Formula; Symmetry; Functional; Remark; E_f [eV per atom]
Ca5LaC2; P4/nmm; DFT-r2SCAN; -; -0.13
orthorhombic KCrOsO6; Imma; r²SCAN+rVV10; -; -1.60
orthorhombic Lu2Ni3AlSi4; Ibam; DFT-PBE; -; -0.73
half-Heusler TiPtSn; -; DFT (LDA); doubtful: it includes the strain energy of another functional's geometry; -0.87
triclinic K2NbO3(OH); P1; DFT-r2SCAN; -; -2.28
rhombohedral SbPoI; R3m; HSE06+D3; -; -0.19
orthorhombic W2CSi; Pmm2; SCAN; -; 0.21
rhombohedral Ge3As2Te3; R3m; DFT-r2SCAN; -; 0.01
SrAl2Ga2; P-3m1; PET-MAD-S 1.6 (machine-learned potential); -; -0.25
hexagonal Pt2B; P6_3/mmc; DFT-r2SCAN; -; -0.19
tetragonal BaCaMoWO8; I-4; DFT-PBEsol; -; -2.61
KNa2Zn2Sb4; P4/nmm; DFT-r2SCAN; -; -0.37
Cs2Mn4S5; C2/m; DFT-PBE; -; -0.89
orthorhombic CuAlTe2; Pna2_1; DFT-r2SCAN; -; -0.42
SnOF2; Pnma; r²SCAN+rVV10; -; -2.34
tetragonal MgMn2Ni4Al; P4/mmm; DFT-r2SCAN; -; -0.35